{"compound": "Mg2Si", "space_group": "Fm-3m", "measured": "a = 6.39 Å (β, cubic, precipitate phase in Al-Mg-Si alloys)", "method": "r2SCAN-L", "lattice constant a [Å]": 6.288}
{"compound": "Co3Rh2Ga8", "space_group": "#65", "method": "r2SCAN", "interband ε2 (3 eV)": 11, "interband ε2 (5 eV)": 7.6}